Computed values

Sr₀.₀₂₉Hg₀.₉₇₁Se (F4̄3m), disordered solid solution by r2SCAN+rVV10 → average mercury–selenium nearest-neighbour (NN) separation 2.66 Å, average strontium–selenium nearest-neighbour (NN) separation 2.95 Å
ZnIn₂Se₃Te (I4̄), disordered solid solution by r2SCAN+rVV10 → average zinc–selenium nearest-neighbour (NN) separation 2.47 Å, average zinc–tellurium nearest-neighbour (NN) separation 2.63 Å, average indium–selenium nearest-neighbour (NN) separation 2.61 Å, average indium–tellurium nearest-neighbour (NN) separation 2.78 Å
LiTa₀.₅Nb₀.₅O₃ (R3c), disordered solid solution by r2SCAN → average niobium–oxygen nearest-neighbour (NN) separation 2.00 Å, average tantalum–oxygen nearest-neighbour (NN) separation 2.00 Å
InNb₀.₉Ta₀.₁O₄ (P2/c), disordered solid solution by r2SCAN → average tantalum–oxygen nearest-neighbour (NN) separation 2.00 Å, average niobium–oxygen nearest-neighbour (NN) separation 2.01 Å
Ga₀.₂₅Al₀.₇₅N (P6₃mc), disordered solid solution by r2SCAN → average aluminum–nitrogen nearest-neighbour (NN) separation 1.89 Å, average gallium–nitrogen nearest-neighbour (NN) separation 1.94 Å